Simulation summary

With DFT-r2SCAN, we obtain for FeCo [P21/m] a resistivity times mean free path along worst axis of 9.59 ×10⁻¹⁶ Ω m² and a spin polarisation of current of 73 %.
With r2SCAN+rVV10, we obtain for Fr2KAt3 [P-3m1] an energy above hull of 46 meV/atom, a density of 5.40 g/cm³ and a formation energy with spin-orbit coupling of -1.387 eV/atom.
Calculations on a sheet of MnPdTe2 [R3m] (2 layers) with rVV10 yield a cleavage energy of 0.5 J/m2.
With DFT-r2SCAN, we obtain for FeCo2 [Cmmm] a permittivity at 633 nm (ε1) of -1.0 and a permittivity at 633 nm (ε2) of 17.